DFT results

Task: estimate the r²SCAN+rVV10 result for a (0001)-oriented Ba4O3 surface [#166] (Ba termination above O).
Answer: cleavage energy 69.3 meV/Å² and directionally averaged tensile surface stress 0.1 N/m

Q: What does r²SCAN+rVV10 give for a (010)-oriented Ta3SiTe6 surface [#62] (3 Te termination above Ta3Si)?
A: The cleavage energy is 23.9 meV/Å² and the directionally averaged tensile surface stress is 0.0 N/m.